First-principles data

orthorhombic Sc5Bi2Sb2 (Cmce, #64) by DFT-r2SCAN → saturation magnetic polarisation J_s 0.15 T, spin polarization of the density of states at the Fermi level 22 %
monoclinic Rb2CeCu3Te5 (C2/m, #12) by r²SCAN+rVV10 → saturation magnetic polarisation J_s 0.028 T, spin polarization of the density of states at the Fermi level 80 %
cubic Ra6PuO8 (Fm-3m, #225) by r²SCAN+U → saturation magnetic polarisation J_s 0.13 T
Ni2InO4 (Fd-3m) by r²SCAN+U → saturation magnetic polarisation J_s 0.45 T, spin polarization of the density of states at the Fermi level 100 %
monoclinic Yb2Cu(BO3)2 (C2/m, #12) by DFT-r2SCAN → saturation magnetic polarisation J_s 0.099 T, spin polarization of the density of states at the Fermi level -100 %
triclinic Li2CaNpCl8 (P-1, #2) by r²SCAN+rVV10 → saturation magnetic polarisation J_s 0.11 T
triclinic Li7Ti5O12 (P1, #1) by r²SCAN+U → saturation magnetic polarisation J_s 0.16 T
monoclinic Ce4ReBr5 (C2/m, #12) by r²SCAN+U → saturation magnetic polarisation J_s 0.16 T, spin polarization of the density of states at the Fermi level -2 %